DFT results

Compound; Symmetry; Functional; Average imaginary part of the interband relative permittivity (800–2500 nm)
Zr3CP; Cmcm, no. 63; r2SCAN meta-GGA; 29
La2RuRh3; P63/mmc; r2SCAN meta-GGA; 53
Ga2NiV; P4/mmm, no. 123; r2SCAN meta-GGA; 32
Pt4TiCa2Si3; P-4m2, no. 115; r2SCAN meta-GGA; 28
ZrBaSb2; R-3m, no. 166; r²SCAN+rVV10; 17
Ag4Sc2YSi4; Immm, no. 71; r2SCAN meta-GGA; 20
Pd6Ge2P; P-62m, no. 189; r2SCAN meta-GGA; 26
Ru6HfSc5; Immm, no. 71; r2SCAN meta-GGA; 8.8